Computed values

Task: estimate the DFT-r2SCAN result for As4BeGa2Si (I-4, No. 82).
Answer: misfit strain for the best symmetry-preserving match to Si(001) 1.0 %, MCIA on the silicon (001) substrate for mismatch up to 2% 30 Å², in-plane strain for the best simple symmetry-conserving match to the silicon (001) substrate 1.0 % and misfit strain for the best simple lattice match to Si(001) 1.0 %